DFT results

compound & symmetry & system & functional & calculated bandgap energy [eV] & experimental value \\
\hline
Bi₂HfSr & #166 & - & hybrid DFT (HSE06) & 0.00 & - \\
(NH4)8(TeBr6)3(TeIBr5) & P4mm & - & HSE06+D3 & 2.22 & - \\
BaHg₂Sb₂Sr & #164 & at 4 GPa & hybrid DFT (HSE06) & 0.00 & - \\
Cu(SeO2)2(AsF6)2 & C2 & - & hybrid DFT (HSE06) & 3.89 & - \\
Bi₃S₄ & #166 & - & HSE06+D3(BJ) & 0.00 & - \\
CdAl2O4 & P21/m & -2% biaxial strain in the (001) plane & SCAN & 2.92 & - \\
H₃NaO₄Si & #148 & - & hybrid DFT (HSE06) & 7.11 & - \\
chalcopyrite GeMgP₂ & - & at 3 GPa & DFT (LDA) & 1.11 & GeMgP2 (sphalerite, F-43m) at ambient pressure: band gap 2.0 eV \\